DFT results

MACE-MPA-0+D3(BJ) (machine-learned potential) gives a 2D sheet of LaHBr2 [P6_3/mmc] (3L) an energy of cleavage of 0.18 J/m2.